1. Ag2CrO2 (silver chromium oxide) (P-3m1, #164): r²SCAN total magnetic moment 2.8 μB per formula unit
2. LiNdO2 (lithium neodymium oxide) (R-3m, #166): r²SCAN (remark: 4f moments left out) total spin moment 0.00 μB/formula unit
3. Zr2SnO5 (zirconium tin oxide) (P-1, #2): r²SCAN magnetic moment 0.00 μB per formula unit
4. RbAs4O6Br (R3m, #160): r²SCAN+rVV10 total spin moment 0.00 μB per formula unit
5. BaAuAmSe3 (barium gold americium selenide) (Cmcm, #63): r²SCAN+rVV10 net magnetic moment per formula unit 6.0 μB
6. CuSiON (Pmc2_1, #26): HSE magnetic moment 0.00 μB/formula unit
7. Hf-Re-Cu compound Hf5Re4Cu (P4/mmm, #123): r²SCAN magnetic moment per formula unit 0.00 μB
8. LaOSe (Cmce): r²SCAN+rVV10 net moment per formula unit 0.00 μB